PtYSr2O6 in P2_1/c by r2SCAN meta-GGA → strontium electric field gradient (V_zz) -4.21 ×10²¹ V/m², Sr-site field-gradient asymmetry parameter 0.58, unsigned quadrupole coupling constant (QCC) of Sr 31.0 MHz, maximum strontium nuclear quadrupole resonance (NQR) frequency 5.03 MHz, yttrium electric field gradient (V_zz) 0.85 ×10²¹ V/m², Y-site field-gradient asymmetry parameter 0.48
Rh2AuZn9 in P4/mmm by r2SCAN meta-GGA → rhodium electric field gradient (V_zz) -0.70 ×10²¹ V/m², Rh-site field-gradient asymmetry parameter 0.00
AlCa2SrO in P4/mmm by r2SCAN meta-GGA → strontium electric field gradient (V_zz) -2.27 ×10²¹ V/m², Sr-site field-gradient asymmetry parameter 0.00, unsigned quadrupole coupling constant (QCC) of Sr 16.8 MHz, maximum strontium nuclear quadrupole resonance (NQR) frequency 2.80 MHz, calcium electric field gradient (V_zz) -4.09 ×10²¹ V/m², Ca-site field-gradient asymmetry parameter 0.20
Ca4Au2N in I4/mmm by r2SCAN meta-GGA → nitrogen electric field gradient (V_zz) 1.25 ×10²¹ V/m², N-site field-gradient asymmetry parameter 0.00, unsigned quadrupole coupling constant (QCC) of N 0.616 MHz, maximum nitrogen nuclear quadrupole resonance (NQR) frequency 0.462 MHz